Crystal; Symmetry; System; Functional; Remark; Formation energy [eV]
Zr6C5N; #12; neutral N vacancy (V_{N}), N-rich regime; DFT-r2SCAN; -; 3.53
Mg4Bi3; I-43d; neutral Bi vacancy, 28-atom cell, Bi-rich; r²SCAN+SOC; doubtful: it includes the strain energy of another functional's geometry; 0.73
Ca-Sc-Pt-Ga compound CaScPt2Ga2; #164; neutral Pt on the Ga site (Pt_{Ga}), 36-atom supercell, referenced to the pure elements; PET-OMAD-S (machine-learned potential); -; 0.43
lanthanum manganese silicide La3MnSi5; #74; neutral Mn vacancy (V_{Mn}), Mn-rich regime; DFT-r2SCAN; -; 0.62
Sc-Pt-Zn-Ga compound Sc4PtZn2Ga; #166; neutral Sc on the Zn site (Sc_{Zn}), 32-atom supercell, referenced to the pure elements; DFT-HSE06; doubtful: it includes the strain energy of another functional's geometry; 1.53
Ba-Ag-Zn compound BaAgZn2; #166; neutral Zn on the Ag site (Zn_{Ag}), 32-atom supercell, referenced to the pure elements; MACE-MPA-0 (machine-learned potential); -; 0.04
Ta3NbMoS10; R3m; neutral S vacancy (site 6 of 10), 45-atom cell, from the pure elements; DFT-r2SCAN; doubtful: it includes the strain energy of another functional's geometry; 2.67
Ge7S2Se2Te3; #8; neutral Cu interstitial (Cu_{i}), 56-atom supercell, referenced to the pure elements; DFT-HSE06; doubtful: it includes the strain energy of another functional's geometry; 1.65
ordered La3AsSe0.5S1.5; #12; neutral S on the As site (S_{As}), 36-atom supercell, referenced to the pure elements; DFT (LDA); doubtful: it includes the strain energy of another functional's geometry; -1.14
ordered In2.5Al0.5NAs2; #156; neutral N vacancy (V_{N}) (4-fold site), 36-atom supercell, referenced to the pure elements; DFT (LDA); doubtful: it includes the strain energy of another functional's geometry; 0.44
ordered In0.5Ga0.375Al0.125Sb; #6; neutral In on the Ga site (In_{Ga}) (site 2 of 3), 32-atom supercell, referenced to the pure elements; rSCAN; doubtful: it includes the strain energy of another functional's geometry; 0.03
Ti2InGa; P4/mmm; neutral In vacancy, 32-atom cell, from the pure elements; BEEF-vdW; doubtful: it includes the strain energy of another functional's geometry; 1.59
luzonite-type In0.25Ga0.75P; -; neutral P vacancy (V_{P}), P-rich regime; DFT-r2SCAN; -; 3.30
CaScSb; P4/nmm; neutral Xe interstitial, 24-atom cell, from the pure elements; SCAN; doubtful: it includes the strain energy of another functional's geometry; 5.29
titanium tungsten aluminum carbide Ti3WAl2C2; #156; neutral C vacancy (V_{C}) (next to 6 Ti), 32-atom supercell, referenced to the pure elements; DFT-HSE06; doubtful: it includes the strain energy of another functional's geometry; 3.30
Nb4GaC2P; P-6m2; neutral C vacancy, C-rich; DFT-r2SCAN; -; 1.87
YbOCl; R-3m; neutral O vacancy, O-rich; r²SCAN+rVV10; -; 2.88
211 MAX phase AlTa2C; -; neutral C vacancy (V_{C}), C-rich regime; DFT-r2SCAN; -; 2.09
silver zinc indium telluride AgZnInTe3; #20; neutral Ag vacancy (V_{Ag}), Ag-rich regime; r²SCAN+rVV10; -; 0.50
nickel zinc oxide NiZn2O4; #74; neutral O vacancy (V_{O}) (next to 2 Ni and 2 Zn), 28-atom supercell, referenced to the pure elements; r²SCAN-L; doubtful: it includes the strain energy of another functional's geometry; 1.82
AuAsTe; #2; neutral H interstitial (H_{i}), 30-atom supercell, referenced to the pure elements; DFT-PBEsol; -; 0.39
Sc-Ag-Zn compound Sc4AgZn5; #123; neutral Zn vacancy (V_{Zn}) (site 2 of 3), 40-atom supercell, referenced to the pure elements; DFT-r2SCAN; -; 1.34
Pd-Ag-Sn compound Pd5AgSn3; #193; neutral Pd vacancy (V_{Pd}) (11-fold site), 36-atom supercell, referenced to the pure elements; DFT-HSE06; doubtful: it includes the strain energy of another functional's geometry; 1.13
Rh-Ni compound Rh3Ni; #139; neutral Rh on the Ni site (Rh_{Ni}), 32-atom supercell, Rh-rich conditions; DFT-PBEsol; -; 0.03
lead ruthenium oxide PbRu2O6; #162; neutral O vacancy (V_{O}), 27-atom supercell, referenced to the pure elements; DFT-r2SCAN; -; 2.89
scandium titanium oxide ScTiO; #129; neutral O self-interstitial (O_{i}), 24-atom supercell, referenced to the pure elements; SevenNet-0 (machine-learned potential); -; -5.28
ZrTi3Pt4Si4; Pm; neutral Zr-on-Pt antisite (site 2 of 4), 24-atom cell, from the pure elements; DFT-PBEsol; -; 2.60
YHBrI; -; neutral H vacancy (V_{H}) in a sheet, 36-atom supercell, referenced to the pure elements; MACE-MPA-0 (machine-learned potential); -; 0.85
pyrite-type zinc peroxide; -; neutral Zn vacancy (V_{Zn}), Zn-rich regime; DFT-r2SCAN; -; 4.57
titanium tungsten aluminum carbide Ti4WAl2C3; #160; neutral W vacancy (V_{W}), 40-atom supercell, referenced to the pure elements; r²SCAN+SOC; doubtful: it includes the strain energy of another functional's geometry; 2.65
Ti-Ta-Nb-Co compound TiTa2NbCo8; #25; neutral Ta vacancy (V_{Ta}) (next to 12 Co, 2 Nb and 2 Ta), 24-atom supercell, referenced to the pure elements; DFT-PBEsol; -; 2.78
Ni-Al compound Ni7Al; #225; neutral Ni vacancy (V_{Ni}) (next to 12 Ni), 32-atom supercell, Al-rich conditions; DFT-r2SCAN; -; 1.52